First-principles data

* LuSbO4 (I41/a): vdW-DF2 (remark: doubtful: the cell is unstable against strain in DFT) elastic constant C44 32.79 GPa, Poisson's ratio (Hill average) 0.348, longitudinal speed of sound in a polycrystal 4.975 km/s, transverse speed of sound in a polycrystal 2.403 km/s, elastic Debye temperature 340.5 K
* MgTiZrPd (Cmm2): PET-OMat-S (machine-learned potential) volume 19 Å³/atom
* CoCrV4O12 (P1): r2SCAN+U quadrupole coupling size (Cr) 13.8 MHz, highest NQR line (Cr) 6.94 MHz
* SrPtO3 (Pnma): DFT (r2SCAN) volume 14 Å³/atom
* Sr2ZnBiSb (P21/m): r2SCAN+rVV10 reflectance (450 nm) 45 %, reflectance (550 nm) 43 %, reflectance (633 nm) 39 %, reflectance (650 nm) 38 %
* Ge(110)/CaBi2 interface: r2SCAN with HSE06 band edges (remark: this method failed its lab check) electron barrier 0.70 eV, hole barrier -0.05 eV
* Li6Rh2O7 (P-1): DFT (r2SCAN) electron mass (at 6° from the normal to the bc plane) 2.5 m_e, electron mass (at 8° from b) 12 m_e
* La2PdSb2 (P63/mmc), under 1.5 GPa: PET-OMat-S (machine-learned potential) volume 29 Å³/atom
* TiN(001)/YTaO4(−111) interface: r2SCAN+rVV10 with HSE06 band edges electron barrier 1.00 eV
* Rh2PdSn4 (C2/m): DFT (r2SCAN) interband ε2 (3 eV) 16, interband ε2 (5 eV) 8.5
* Pt2Ga2Al (P-3m1): DFT (r2SCAN) permittivity at 633 nm (ε1) 5.8, permittivity at 633 nm (ε2) 14
* Rb4La3CeSe8 (R-3m): r2SCAN+rVV10 mean electron mass 14.00 m_e
* MnTa2Te6 (C2/m): r2SCAN+rVV10 sizes of spin moments (with spin-orbit coupling, Mn) 3.53 μB
* Sn2O(SO4) (P-421c), Li_i defect, under the most favorable growth conditions for the defect: r2SCAN with HSE06 band edges formation energy with Fermi level at valence band top (charge +1) -0.77 eV
* Ga2SbTe4 (P4/nnc): r2SCAN+rVV10 energy above hull 3 meV/atom, cohesive energy 3.00 eV/atom, density 5.68 g/cm³, formation energy with spin-orbit coupling -0.294 eV/atom
* BaPdNpS3 (P21/m): DFT (r2SCAN) energy of formation -1.8 eV/atom